DFT results

Formula, Symmetry, Theory, Result, measured
Ca₃As₂P, P-62m, r2SCAN+rVV10 shifted to the HSE06 gap, static refractive index n(0) 2.93; clamped-ion dielectric permittivity ε(∞) 8.57; optical constant n at 589 nm 3.69; static electronic birefringence 1.006; birefringence Δn at 589 nm 2.076; lowest photon energy with direct absorption coefficient α_dir ≥ 1 μm⁻¹ 1.85 eV, -
CrNpSe4, P2/m, r2SCAN+rVV10 shifted to the HSE06 gap, static refractive index n(0) 3.40; clamped-ion dielectric permittivity ε(∞) 11.6; optical constant n at 589 nm 3.63; static electronic birefringence 0.777; birefringence Δn at 589 nm 0.956; lowest photon energy with direct absorption coefficient α_dir ≥ 1 μm⁻¹ 1.21 eV, -
SiAsS₃, C2/m, r2SCAN+rVV10 shifted to the HSE06 gap, static refractive index n(0) 2.89; clamped-ion dielectric permittivity ε(∞) 8.33; optical constant n at 589 nm 3.22; static electronic birefringence 0.527; birefringence Δn at 589 nm 0.692; lowest photon energy with direct absorption coefficient α_dir ≥ 1 μm⁻¹ 2.62 eV, -
GaAlS3, Pnma, r2SCAN shifted to the HSE06 gap, static refractive index n(0) 2.30; clamped-ion dielectric permittivity ε(∞) 5.30; optical constant n at 589 nm 2.39; static electronic birefringence 0.019; birefringence Δn at 589 nm 0.025; Abbe coefficient 22, -
CsKPb2Cl6, R3, r2SCAN+rVV10 shifted to the HSE06 gap, static refractive index n(0) 1.88; clamped-ion dielectric permittivity ε(∞) 3.52; optical constant n at 589 nm 1.95; static electronic birefringence 0.023; birefringence Δn at 589 nm 0.025; Abbe coefficient 16, -
RbCrUO₆(OH)·H₂O, P2₁/c, r2SCAN shifted to the HSE06 gap, static refractive index n(0) 1.84; clamped-ion dielectric permittivity ε(∞) 3.39; optical constant n at 589 nm 1.90; static electronic birefringence 0.025; birefringence Δn at 589 nm 0.025; Abbe coefficient 18, -
Rb₃Pm₃ZrS₈, R-3m, r2SCAN+rVV10 shifted to the HSE06 gap, static refractive index n(0) 2.21; clamped-ion dielectric permittivity ε(∞) 4.88; optical constant n at 589 nm 2.35; static electronic birefringence 0.157; birefringence Δn at 589 nm 0.210; lowest photon energy with direct absorption coefficient α_dir ≥ 1 μm⁻¹ 3.12 eV, -
C6H9N7O3, P-1, r2SCAN+rVV10 shifted to the HSE06 gap, static refractive index n(0) 1.77; clamped-ion dielectric permittivity ε(∞) 3.12; optical constant n at 589 nm 1.82; static electronic birefringence 0.517; birefringence Δn at 589 nm 0.596; Abbe coefficient 16, -
YCuTeS, R-3m, r2SCAN shifted to the HSE06 gap, static refractive index n(0) 2.90; clamped-ion dielectric permittivity ε(∞) 8.43; optical constant n at 589 nm 3.35; static electronic birefringence 0.017; birefringence Δn at 589 nm 0.105; lowest photon energy with direct absorption coefficient α_dir ≥ 1 μm⁻¹ 2.35 eV, -
Pr₄O₄Se₃, Amm2, r2SCAN shifted to the HSE06 gap, static refractive index n(0) 2.61; clamped-ion dielectric permittivity ε(∞) 6.81; optical constant n at 589 nm 3.11; static electronic birefringence 0.975; birefringence Δn at 589 nm 1.954; lowest photon energy with direct absorption coefficient α_dir ≥ 1 μm⁻¹ 2.39 eV, -
spessartine (Mn₃Al₂Si₃O₁₂), -, r2SCAN+U shifted to the HSE06 gap, static refractive index n(0) 1.76; clamped-ion dielectric permittivity ε(∞) 3.11; optical constant n at 589 nm 1.78; Abbe coefficient 65; lowest photon energy with direct absorption coefficient α_dir ≥ 1 μm⁻¹ 6.22 eV; calculated absorption edge offset above Eg 0.84 eV, "refractive index 1.799 (spessartine, at 589 nm, synthetic end member)"
Ca₂SiS₄, P2₁/m, r2SCAN shifted to the HSE06 gap, static refractive index n(0) 2.19; clamped-ion dielectric permittivity ε(∞) 4.78; optical constant n at 589 nm 2.26; static electronic birefringence 0.043; birefringence Δn at 589 nm 0.045; Abbe coefficient 22, -
Ca₂MnZrO₆, P2₁/c, r2SCAN+U shifted to the HSE06 gap, static refractive index n(0) 2.19; clamped-ion dielectric permittivity ε(∞) 4.81; optical constant n at 589 nm 2.28; static electronic birefringence 0.012; birefringence Δn at 589 nm 0.016; Abbe coefficient 18, -
K2PuSe3, C2/m, r2SCAN+rVV10 shifted to the HSE06 gap, static refractive index n(0) 2.46; clamped-ion dielectric permittivity ε(∞) 6.05; optical constant n at 589 nm 2.62; static electronic birefringence 0.374; birefringence Δn at 589 nm 0.086; lowest photon energy with direct absorption coefficient α_dir ≥ 1 μm⁻¹ 1.47 eV, -
(B2H4Br2)(H2), P-1, r2SCAN+rVV10 shifted to the HSE06 gap, static refractive index n(0) 1.63; clamped-ion dielectric permittivity ε(∞) 2.65; optical constant n at 589 nm 1.65; static electronic birefringence 0.227; birefringence Δn at 589 nm 0.249; Abbe coefficient 36, -
RbLaCdO3, P21/m, r2SCAN shifted to the HSE06 gap, static refractive index n(0) 1.87; clamped-ion dielectric permittivity ε(∞) 3.51; optical constant n at 589 nm 1.92; static electronic birefringence 0.159; birefringence Δn at 589 nm 0.179; Abbe coefficient 25, -
Pb₆O(BO₃)₃F, Pbcm, r2SCAN shifted to the HSE06 gap, static refractive index n(0) 2.05; clamped-ion dielectric permittivity ε(∞) 4.21; optical constant n at 589 nm 2.12; static electronic birefringence 0.071; birefringence Δn at 589 nm 0.084; Abbe coefficient 21, -
Na₈P₈O₂₄·6H₂O, P-1, r2SCAN shifted to the HSE06 gap, static refractive index n(0) 1.47; clamped-ion dielectric permittivity ε(∞) 2.17; optical constant n at 589 nm 1.48; static electronic birefringence 0.026; birefringence Δn at 589 nm 0.027; Abbe coefficient 81, -
BiIn₂GaSe₆, C2/c, r2SCAN+rVV10 shifted to the HSE06 gap, static refractive index n(0) 2.89; clamped-ion dielectric permittivity ε(∞) 8.37; optical constant n at 589 nm 3.44; static electronic birefringence 0.112; birefringence Δn at 589 nm 0.329; lowest photon energy with direct absorption coefficient α_dir ≥ 1 μm⁻¹ 2.18 eV, -
NaLaSiS₄, P2₁, r2SCAN shifted to the HSE06 gap, static refractive index n(0) 2.19; clamped-ion dielectric permittivity ε(∞) 4.81; optical constant n at 589 nm 2.28; static electronic birefringence 0.075; birefringence Δn at 589 nm 0.092; Abbe coefficient 18, -
AlMoO3, P21/m, r2SCAN+U shifted to the HSE06 gap, static refractive index n(0) 2.02; clamped-ion dielectric permittivity ε(∞) 4.08; optical constant n at 589 nm 2.08; static electronic birefringence 0.120; birefringence Δn at 589 nm 0.142; Abbe coefficient 21, -
AuIn₅S₈, F-43m, r2SCAN shifted to the HSE06 gap, static refractive index n(0) 2.76; clamped-ion dielectric permittivity ε(∞) 7.61; optical constant n at 589 nm 3.11; lowest photon energy with direct absorption coefficient α_dir ≥ 1 μm⁻¹ 0.76 eV; calculated absorption edge offset above Eg 0.15 eV; lowest photon energy with direct absorption coefficient α_dir ≥ 10 μm⁻¹ 2.47 eV, -
Rb₃Pr₂SmSe₆, C2/m, r2SCAN+rVV10 shifted to the HSE06 gap, static refractive index n(0) 2.27; clamped-ion dielectric permittivity ε(∞) 5.18; optical constant n at 589 nm 2.43; static electronic birefringence 0.125; birefringence Δn at 589 nm 0.175; Abbe coefficient 9.6, -
NpP₂O₆F₂, C2/m, r2SCAN+rVV10 shifted to the HSE06 gap, static refractive index n(0) 1.64; clamped-ion dielectric permittivity ε(∞) 2.70; optical constant n at 589 nm 1.66; static electronic birefringence 0.082; birefringence Δn at 589 nm 0.091; Abbe coefficient 49, -